Simulation summary

IrNiSr2Zn6 (space group R-3m, rhombohedral)
functional: r²SCAN
main component V_zz of the EFG tensor at Sr: 1.48 ×10²¹ V/m²
quadrupole asymmetry parameter for strontium: 0.05
Sr NQCC (absolute value): 10.9 MHz
highest Sr NQR frequency: 1.82 MHz
main component V_zz of the EFG tensor at Ni: -0.43 ×10²¹ V/m²
quadrupole asymmetry parameter for nickel: 0.06

AgBa2NRu (space group P4/mmm, tetragonal)
functional: r2SCAN+rVV10
main component V_zz of the EFG tensor at Ba: -21.4 ×10²¹ V/m²
quadrupole asymmetry parameter for barium: 0.10
Ba NQCC (absolute value): 122 MHz
highest Ba NQR frequency: 61.2 MHz
main component V_zz of the EFG tensor at Ru: -22.9 ×10²¹ V/m²
quadrupole asymmetry parameter for ruthenium: 0.00

HfNi4Sb4Ti2 (space group I-42m, tetragonal)
functional: r²SCAN
main component V_zz of the EFG tensor at Hf: -2.46 ×10²¹ V/m²
quadrupole asymmetry parameter for hafnium: 0.00
Hf NQCC (absolute value): 200 MHz
highest Hf NQR frequency: 42.9 MHz
main component V_zz of the EFG tensor at Ti: 0.20 ×10²¹ V/m²
quadrupole asymmetry parameter for titanium: 0.00

O4PdTe (space group P2_1/c, monoclinic)
functional: r²SCAN
main component V_zz of the EFG tensor at Te: -24.1 ×10²¹ V/m²
quadrupole asymmetry parameter for tellurium: 0.14